{"formula": "C16H12", "sg": "P21/c", "xc": "HSE06", "calculated E_g (direct) [eV]": 3.51, "calculated energy gap including spin-orbit interaction [eV]": 3.42}
{"formula": "monoclinic GaH₃Na", "sg": "#14", "xc": "r²SCAN", "density of states effective mass for electrons [m_e]": 1.9, "effective density of states in the conduction band at 300 K [cm⁻³]": 6.5e+19, "E_CB2 − E_CB1 [eV]": 0.00, "m_h* [m_e]": 1.2, "effective hole mass for density of states calculations [m_e]": 2.0, "N_V (300 K) [cm⁻³]": 6.9e+19}